First-principles data

We ran r2SCAN+rVV10 with HSE06 band edges on L-Mg₂NF(101) contacted by monoclinic Pt₃Si(101̄) (remark: this method failed a lab check: a barrier's change between two metals on one substrate) and found that its n-type SBH is 2.12 eV and its p-type SBH is 1.55 eV.
We ran MPB, on r2SCAN with the gap of HSE06 on LaYBeSiO6 (P4/nmm) and found that its min. wavelength for anomalous dispersion (negative β_2) in a waveguide is 522 nm.
We ran r2SCAN+rVV10 on TlMn₃AuTe₄ (Ima2) and found that its calculated density is 6.51 g cm⁻³, its energy relative to competing phases is 34 meV per atom and its cohesive energy E_c is 3.37 eV/atom.
We ran DFT (r2SCAN) on Nb₃MoMn₂ (P4/mmm) and found that its elastic constant C11 is 259 GPa, its elastic constant C12 is 67.7 GPa, its elastic constant C13 is 79.8 GPa, its elastic constant C33 is 277 GPa, its elastic constant C44 is 40.0 GPa and its elastic constant C66 is 38.4 GPa.